DFT results

Crystal	Symmetry	Functional	Result
rhombohedral TiNBr	R$\bar{3}$m, rhombohedral	MACE-MPA-0+D3(BJ) (machine-learned potential)	unit-cell volume (hexagonal axes, 18 atoms) 303.0 Å³
orthorhombic TiMo$_{3}$	Immm, orthorhombic	r2SCAN meta-GGA	unit-cell volume (8 atoms) 125.0 Å³
monoclinic PbGe$_{5}$P$_{6}$	Cm, monoclinic	rVV10	unit-cell volume 570.4 Å³; number of formula units Z 2
triclinic Rb$_{2}$VO$_{2}$(AsO$_{4}$)	P$\bar{1}$, triclinic	r2SCAN meta-GGA	unit-cell volume (20 atoms) 399.2 Å³
CsEuF4	Pnma	r2SCAN meta-GGA	unit-cell volume 403.0 Å³; number of atoms in the cell 24
Ca2NiTaO6	P21/m	r2SCAN+U	unit-cell volume (20 atoms) 229.2 Å³; volume per atom 11.46 Å³
Ba24Zr5ReO36	P-3	r2SCAN meta-GGA	unit-cell volume (66 atoms) 1206 Å³
monoclinic RuAg$_{2}$O$_{2}$F$_{4}$	C2/m, monoclinic	r2SCAN meta-GGA	unit-cell volume 262.2 Å³; number of formula units Z 2
antiferrodistortive SrTiO$_{3}$	-	DFT (PBE)	unit-cell volume (Z = 4) 243.8 Å³
Ca3Co16SnO32	R3m	r2SCAN+U	unit-cell volume (hexagonal axes) 1741 Å³; number of formula units Z 3
rhombohedral BiVO$_{3}$	R3c, rhombohedral	PET-OMat-S (machine-learned potential)	unit-cell volume (hexagonal axes) 389.2 Å³; number of atoms in the cell 30
Ni2Al2O5	P21/m	r2SCAN+U	unit-cell volume (72 atoms) 668.9 Å³; volume per atom 9.290 Å³
tetragonal Ba$_{2}$EuO$_{2}$I$_{2}$	I4/mmm, tetragonal	r2SCAN+rVV10	unit-cell volume (14 atoms) 390.7 Å³; volume per atom 27.91 Å³
rhombohedral Mg$_{4}$Pd$_{3}$Au	R$\bar{3}$m, rhombohedral	DFT (PBEsol)	unit-cell volume (hexagonal axes, 24 atoms) 382.9 Å³
SrPdO3	P63/mmc	HSE06 hybrid DFT	unit-cell volume (Z = 2) 135.4 Å³; volume per atom 13.54 Å³
monoclinic BaBiSbO$_{4}$	C2/m, monoclinic	r2SCAN+D3(BJ)	unit-cell volume 561.8 Å³; number of formula units Z 4